Compound, Space group, Case, Method, Remark, Result
PrKO2, "R-3m, No. 166", -, DFT (r2SCAN), 4f levels left out, slope of E_g versus pressure -6.0 meV/GPa; calculated V(dE_g/dV) 0.43 eV; calculated volume deformation potential of the minimum direct band gap 1.19 eV; bulk modulus of elasticity 71.9 GPa
Ag3PtPd12, "P4/mmm, No. 123", -, DFT (r2SCAN), -, plasma frequency 4.81 eV; rms Fermi velocity ⟨v_F²⟩^(1/2) 3.67 ×10⁵ m/s; electrical resistivity times electron MFP 10.2 ×10⁻¹⁶ Ω m²; lowest plasma frequency ω_p 4.51 eV; maximum plasma energy ħω_p 4.96 eV; ρλ product along the best axis 9.70 ×10⁻¹⁶ Ω m²
Au6Cu5Pd, "Cmmm, No. 65", -, DFT (r2SCAN), -, mean Pd Bader volume 15.2 Å^3; mean Cu Bader volume 11.1 Å^3; mean Au Bader volume 17.9 Å^3
ζ-Nb2O5, -, point defect P(Nb), r²SCAN with HSE06 band edges, -, (4+/2+) thermodynamic transition level above the valence band edge 1.19 eV; (4+/2+) thermodynamic transition level below the conduction band edge 2.88 eV; (2+/0) thermodynamic transition level above the valence band edge 1.48 eV; (2+/0) thermodynamic transition level below the conduction band edge 2.59 eV; (0/2−) thermodynamic transition level above the valence band edge 3.92 eV